a learned potential, harmonic, on a structure that the potential relaxed and DFT didn't run on orthorhombic HgCa3O4 in Pmmn, no. 59 finished: upper-to-lower edge frequency ratio of the lowest phonon band gap (machine-learning potential, 1 if no gap) = 1, EZP (ML potential) = 51.9 meV/atom, vibrational contribution to the entropy at T = 298 K (ML potential) = 190.4 J/(mol K)
PET-MAD, harmonic, on a structure that the potential relaxed and DFT didn't run on monoclinic Cu3YO3 in P2/c, no. 13 finished: upper-to-lower edge frequency ratio of the lowest phonon band gap (machine-learning potential, 1 if no gap) = 1, EZP (ML potential) = 53.6 meV/atom, vibrational contribution to the entropy at T = 298 K (ML potential) = 191.1 J/(mol K)
PET-MAD, harmonic, on a structure that the potential relaxed and DFT didn't run on monoclinic VSc2CoN4 in P21/c, no. 14 finished: upper-to-lower edge frequency ratio of the lowest phonon band gap (machine-learning potential, 1 if no gap) = 1.01, EZP (ML potential) = 71.8 meV/atom, vibrational contribution to the entropy at T = 298 K (ML potential) = 128.0 J/(mol K)
PET-MAD, harmonic, on a structure that the potential relaxed and DFT didn't run on trigonal Bi3Mg5Ca in P-3m1, no. 164 finished: upper-to-lower edge frequency ratio of the lowest phonon band gap (machine-learning potential, 1 if no gap) = 1, EZP (ML potential) = 26.5 meV/atom, vibrational contribution to the entropy at T = 298 K (ML potential) = 352.8 J/(mol K)
PET-MAD, harmonic, on a structure that the potential relaxed and DFT didn't run on orthorhombic Ga2Cu3P4 in Amm2, no. 38 finished: upper-to-lower edge frequency ratio of the lowest phonon band gap (machine-learning potential, 1 if no gap) = 1, EZP (ML potential) = 39.6 meV/atom, vibrational contribution to the entropy at T = 298 K (ML potential) = 266.4 J/(mol K)
a learned potential, harmonic, on a structure that the potential relaxed and DFT didn't run on Y2Ge in Cmcm finished: upper-to-lower edge frequency ratio of the lowest phonon band gap (machine-learning potential, 1 if no gap) = 1, EZP (ML potential) = 24.8 meV/atom, vibrational contribution to the entropy at T = 298 K (ML potential) = 115.5 J/(mol K)
PET-OMat, harmonic, on a structure that the potential relaxed and DFT didn't run on monoclinic RuInO4 in P21/c, no. 14 finished: upper-to-lower edge frequency ratio of the lowest phonon band gap (machine-learning potential, 1 if no gap) = 1.03, EZP (ML potential) = 63.1 meV/atom, vibrational contribution to the entropy at T = 298 K (ML potential) = 119.4 J/(mol K)
a learned potential, harmonic, on a structure that the potential relaxed and DFT didn't run on hexagonal Be3Zr3Si2B in P-62m, no. 189 finished: upper-to-lower edge frequency ratio of the lowest phonon band gap (machine-learning potential, 1 if no gap) = 1.23, EZP (ML potential) = 70.3 meV/atom, vibrational contribution to the entropy at T = 298 K (ML potential) = 153.9 J/(mol K)
PET-MAD, harmonic, on a structure that the potential relaxed and DFT didn't run on orthorhombic ScAuGeO5 in Pmma, no. 51 finished: upper-to-lower edge frequency ratio of the lowest phonon band gap (machine-learning potential, 1 if no gap) = 1.02, EZP (ML potential) = 69.7 meV/atom, vibrational contribution to the entropy at T = 298 K (ML potential) = 157.6 J/(mol K)
a learned potential, harmonic, on a structure that the potential relaxed and DFT didn't run on cubic germanium oxide (GeO2) in I-43m, no. 217 finished: upper-to-lower edge frequency ratio of the lowest phonon band gap (machine-learning potential, 1 if no gap) = 1.05, EZP (ML potential) = 82.4 meV/atom, vibrational contribution to the entropy at T = 298 K (ML potential) = 56.1 J/(mol K) [experimental value: GeO2 (tetragonal, P42/mnm): standard entropy = 39.71 J/(mol K) (298 K)]
a learned potential, harmonic, on a structure that the potential relaxed and DFT didn't run on rhombohedral Sn2CuSbTe4 in R3m, no. 160 finished: upper-to-lower edge frequency ratio of the lowest phonon band gap (machine-learning potential, 1 if no gap) = 1, EZP (ML potential) = 16.5 meV/atom, vibrational contribution to the entropy at T = 298 K (ML potential) = 392.0 J/(mol K)
PET-MAD, harmonic, on a structure that the potential relaxed and DFT didn't run on tetragonal GaLuO in P4/nmm, no. 129 finished: upper-to-lower edge frequency ratio of the lowest phonon band gap (machine-learning potential, 1 if no gap) = 1.7, EZP (ML potential) = 41.4 meV/atom, vibrational contribution to the entropy at T = 298 K (ML potential) = 98.1 J/(mol K)
a learned potential, harmonic, on a structure that the potential relaxed and DFT didn't run on Sc5Si3 in P63/mcm, element: Sc finished: upper-to-lower edge frequency ratio of the lowest phonon band gap (machine-learning potential, 1 if no gap) = 1, EZP (ML potential) = 42.2 meV/atom, vibrational contribution to the entropy at T = 298 K (ML potential) = 204.8 J/(mol K), Sc-projected average phonon frequency ⟨ω⟩ (ML potential) = 205 cm⁻¹, single-axis rms vibrational amplitude of scandium at 298 K with a machine learning interatomic potential = 0.077 Å
PET-MAD, harmonic, on a structure that the potential relaxed and DFT didn't run on monoclinic Zn3Ba3N4 in C2, no. 5 finished: upper-to-lower edge frequency ratio of the lowest phonon band gap (machine-learning potential, 1 if no gap) = 1.09, EZP (ML potential) = 45.6 meV/atom, vibrational contribution to the entropy at T = 298 K (ML potential) = 304 J/(mol K)
a learned potential, harmonic, on a structure that the potential relaxed and DFT didn't run on MgZnO2 in P4/nmm finished: upper-to-lower edge frequency ratio of the lowest phonon band gap (machine-learning potential, 1 if no gap) = 1, EZP (ML potential) = 64.6 meV/atom, vibrational contribution to the entropy at T = 298 K (ML potential) = 69.6 J/(mol K)
a learned potential, harmonic, on a structure that the potential relaxed and DFT didn't run on CaNdNiTaO6 in Pc finished: upper-to-lower edge frequency ratio of the lowest phonon band gap (machine-learning potential, 1 if no gap) = 1.03, EZP (ML potential) = 62.0 meV/atom, vibrational contribution to the entropy at T = 298 K (ML potential) = 207 J/(mol K)
a learned potential, harmonic, on a structure that the potential relaxed and DFT didn't run on monoclinic BiSn2Nb in C2, no. 5 finished: upper-to-lower edge frequency ratio of the lowest phonon band gap (machine-learning potential, 1 if no gap) = 1, EZP (ML potential) = 22.0 meV/atom, vibrational contribution to the entropy at T = 298 K (ML potential) = 175.6 J/(mol K)
PET-MAD, harmonic, on a structure that the potential relaxed and DFT didn't run on B2SeS2 in C2/c finished: upper-to-lower edge frequency ratio of the lowest phonon band gap (machine-learning potential, 1 if no gap) = 1.24, EZP (ML potential) = 75.2 meV/atom, vibrational contribution to the entropy at T = 298 K (ML potential) = 88.5 J/(mol K)
a learned potential, harmonic, on a structure that the potential relaxed and DFT didn't run on beta-copper(I) gallium oxide (CuGaO2) finished: upper-to-lower edge frequency ratio of the lowest phonon band gap (machine-learning potential, 1 if no gap) = 1.27, EZP (ML potential) = 60.1 meV/atom, vibrational contribution to the entropy at T = 298 K (ML potential) = 102.8 J/(mol K) [experimental value: CuGaO2 (R-3m): standard entropy = 83.3 J/(mol K) (298 K)]
PET-MAD, harmonic, on a structure that the potential relaxed and DFT didn't run on rhombohedral Zr2CuN3 in R-3m, no. 166 finished: upper-to-lower edge frequency ratio of the lowest phonon band gap (machine-learning potential, 1 if no gap) = 1.03, EZP (ML potential) = 65.6 meV/atom, vibrational contribution to the entropy at T = 298 K (ML potential) = 125.4 J/(mol K)
a learned potential, harmonic, on a structure that the potential relaxed and DFT didn't run on trigonal molybdic oxide (MoO3) in P31c, no. 159 finished: upper-to-lower edge frequency ratio of the lowest phonon band gap (machine-learning potential, 1 if no gap) = 1.63, EZP (ML potential) = 77.8 meV/atom, vibrational contribution to the entropy at T = 298 K (ML potential) = 70.4 J/(mol K) [experimental value: MoO3 (orthorhombic, Pnma): standard entropy = 77.7 J/(mol K) (298 K)]
a learned potential, harmonic, on a structure that the potential relaxed and DFT didn't run on SrNi7 in P-3, element: Sr finished: upper-to-lower edge frequency ratio of the lowest phonon band gap (machine-learning potential, 1 if no gap) = 1, EZP (ML potential) = 34.7 meV/atom, vibrational contribution to the entropy at T = 298 K (ML potential) = 247.2 J/(mol K), Sr-projected average phonon frequency ⟨ω⟩ (ML potential) = 78 cm⁻¹
PET-MAD, harmonic, on a structure that the potential relaxed and DFT didn't run on orthorhombic NbSnBaN3 in Pna21, no. 33 finished: upper-to-lower edge frequency ratio of the lowest phonon band gap (machine-learning potential, 1 if no gap) = 1.04, EZP (ML potential) = 57.3 meV/atom, vibrational contribution to the entropy at T = 298 K (ML potential) = 154.2 J/(mol K)
PET-MAD, harmonic, on a structure that the potential relaxed and DFT didn't run on orthorhombic Al5AuSi4 in Pmm2, no. 25 finished: upper-to-lower edge frequency ratio of the lowest phonon band gap (machine-learning potential, 1 if no gap) = 1, EZP (ML potential) = 47.4 meV/atom, vibrational contribution to the entropy at T = 298 K (ML potential) = 248 J/(mol K)